First-principles data

formula & symmetry & case & theory & result \\
\hline
Hf$_{2}$Co$_{6}$B & Fm-3m & - & PBEsol+DMFT & electronic specific heat coefficient 33.894 mJ/(mol K²) \\
W3FeCo4 & I4/mmm & - & PBEsol+DMFT & electronic specific heat coefficient 42.144 mJ/(mol K²) \\
CoMnSeO$_{6}$ & C2/c & - & r2SCAN+U & Cv (T = 50 K) 9.9 J/(mol K); Cv (T = 100 K) 42.3 J/(mol K); Cv (T = 200 K) 109.8 J/(mol K); Cv (T = 298 K) 153.9 J/(mol K); Cv (T = 600 K) 202.5 J/(mol K); Cv (T = 1000 K) 216.0 J/(mol K) \\
Ti$_{3}$MoC$_{3}$N & Cm & - & PBEsol+DMFT & electronic specific heat coefficient 7.664 mJ/(mol K²) \\
Mo$_{4}$Ag$_{3}$O$_{12}$ & Im-3 & - & PBEsol+DMFT & electronic specific heat coefficient 12.56 mJ/(mol K²) \\
PdSnF6 & P-31c & - & DFT-r2SCAN & vib. entropy (50 K) 19.2 J/(mol K); vib. entropy (100 K) 61.6 J/(mol K); vib. entropy (200 K) 141.6 J/(mol K); vib. entropy (298 K) 203.2 J/(mol K); vib. entropy (600 K) 330.4 J/(mol K); vib. entropy (1000 K) 428.8 J/(mol K) \\
Hf2TaSi2 & P4/mbm & element: Hf & r2SCAN, harmonic & ratio of the frequencies just above and just below the lowest phonon gap in r2SCAN (1 for a gapless spectrum) 1.94; vibrational zero-point energy at the r²SCAN level 41.4 meV/atom; lattice vibrational entropy (r2SCAN, T = 298 K) 141.5 J/(mol K); average vibrational frequency of Hf (r2SCAN) 135 cm⁻¹; r²SCAN average force constant of hafnium 214 N/m; single-axis r.m.s. atomic displacement √⟨u²⟩ of Hf at T = 0 K (r2SCAN meta-GGA) 0.0278 angstrom \\
half-Heusler lanthanum platinum bismuthide (LaPtBi) & - & - & DFT-r2SCAN & lowest optical phonon frequency at Γ (imaginary shown as negative) 80.25 cm⁻¹; α$_{V}$/3 (300 K) 12.63 ppm/K; macroscopic Grüneisen parameter at 300 K 2.205; isobaric heat capacity at 300 K 75.33 J/(mol K); entropy at 298.15 K 142.83 J/(mol K) \\
Sr$_{2}$Pt$_{3}$GaAl$_{4}$ & P-4m2 & - & DFT-r2SCAN & distance to the convex hull 59 meV/atom; E$_{coh}$ 4.69 eV atom⁻¹; DOS at the Fermi level 0.48 per eV per atom; band value of the electronic specific heat coefficient 11.3 mJ/(mol K²); crystal density 7.80 g/cc; formation energy E$_{f}$ calculated with spin–orbit coupling (SOC) -0.888 eV atom⁻¹ \\
HfRuRhGa & F-43m & - & PBEsol+DMFT & electronic specific heat coefficient 0.832 mJ/(mol K²) \\
Sc6Sn2O & Fm-3m & - & DFT-r2SCAN & lowest optical phonon frequency at Γ (imaginary shown as negative) 105.6 cm⁻¹; α$_{V}$/3 (300 K) 12.17 ppm/K; macroscopic Grüneisen parameter at 300 K 1.576; isobaric heat capacity at 300 K 220.68 J/(mol K); entropy at 298.15 K 296.55 J/(mol K) \\
LiUTiSe$_{4}$ & Imma & - & DFT-r2SCAN & E$_{coh}$ 4.59 eV atom⁻¹; DOS at the Fermi level 0.43 per eV per atom; band value of the electronic specific heat coefficient 7.00 mJ/(mol K²); crystal density 5.73 g/cc; formation energy E$_{f}$ calculated with spin–orbit coupling (SOC) -1.470 eV atom⁻¹ \\